Formula, Symmetry, Functional, Result
SrTiO3, R3m, PET-OMat-S+D3(BJ) (machine-learned potential), "unit-cell volume (hexagonal axes, Z = 3) 180.6 Å³"
InNi2Sb, No. 31, PBEsol, volume of the unit cell (Z = 2) 128.4 Å³
CuAsCl4, C2/m, PET-OMat-S+D3(BJ) (machine-learned potential), conventional cell volume (12 atoms) 270.9 Å³; volume per atom 22.57 Å³
Zn3Sr3Sb4, No. 220, r2SCAN, cell volume V 1071 Å³; number of formula units Z 4; volume per atom 26.78 Å³
TiO5S, No. 15, r2SCAN, unit-cell volume 673.1 Å³; number of atoms in the cell 56; volume per atom 12.02 Å³
Al3GaN3As, No. 156, HSE06, cell volume V 104.9 Å³; number of formula units Z 1
Sn2CaSrO6, No. 44, SevenNet-0+D3(BJ) (machine-learned potential), unit-cell volume (20 atoms) 262.8 Å³
TiZrBa2O6, No. 123, rigid-ion Morse (force field), cell volume V 137.7 Å³; number of atoms in the cell 10
PdS2Cl2, No. 12, LDA, cell volume V 193.4 Å³; number of formula units Z 2
Ge2W2Mo3N4Te6S2, No. 143, HSE06, cell volume V (Z = 2) 820.4 Å³
RhAuMnHf, No. 216, r2SCAN, unit-cell volume 269.1 Å³; number of formula units Z 4
Zn2SbTe, No. 187, r2SCAN, unit cell volume 92.33 Å³; number of formula units Z 1
Ba5Bi3O, I4/mcm, r2SCAN+rVV10, conventional cell volume (36 atoms) 1380 Å³
TlCs3I4, No. 166, r2SCAN+rVV10, conventional cell volume (hexagonal axes) 1260 Å³; number of formula units Z 3
Zn6SSe2Te3, No. 156, PET-OMat-S (machine-learned potential), volume of the conventional unit cell 311.7 Å³; number of atoms in the cell 12
NbSiAs, P4/nmm, PET-OMAD-S (machine-learned potential), unit cell volume (Z = 2) 95.25 Å³
GaInCo2Ir2Hf2, No. 115, r2SCAN, unit cell volume 124.2 Å³; number of atoms in the cell 8; volume per atom 15.53 Å³
Zn3BeS2Se2, No. 38, LDA, unit cell volume (Z = 2) 299.2 Å³; volume per atom 18.70 Å³
Ga2CaBa4Sb, No. 140, r2SCAN, cell volume (32 atoms) 1246 Å³
Sn2Mo3Cr3, No. 148, r2SCAN, unit cell volume (hexagonal axes) 723.9 Å³; number of atoms in the cell 48
AlPtCoTi, No. 216, PBEsol, unit cell volume 218.8 Å³; number of atoms in the cell 16
Ge3N4, No. 159, SevenNet-0 (machine-learned potential), unit cell volume 357.3 Å³; number of formula units Z 4
NiS3, Pnnm, r2SCAN+rVV10, volume of the conventional unit cell (16 atoms) 262.9 Å³; volume per atom 16.43 Å³
ZrHf2TiS8, C222, PBE, cell volume (24 atoms) 557.2 Å³
In13Au9Sr4, No. 187, r2SCAN, unit-cell volume 629.2 Å³; number of atoms in the cell 26; volume per atom 24.20 Å³
TcCo2O4, No. 74, r2SCAN+U, volume of the conventional unit cell 312.8 Å³; number of atoms in the cell 28; volume per atom 11.17 Å³
Li8Sb2O10, No. 7, r2SCAN, conventional cell volume (80 atoms) 732.8 Å³
NaCl-type NaH, -, PBEsol, cell volume (Z = 4) 110.2 Å³
GeSiN2O, P21, SevenNet-0 (machine-learned potential), conventional cell volume 132.1 Å³; number of formula units Z 2
SnCu2Cl6, No. 146, HSE06+D3, "volume of the conventional unit cell (hexagonal axes, Z = 3) 653.8 Å³"
TiHf2N2, No. 71, r2SCAN, cell volume (Z = 2) 129.8 Å³
Ga2PAs, Cm, PBEsol, unit cell volume 512.4 Å³; number of formula units Z 6; volume per atom 21.35 Å³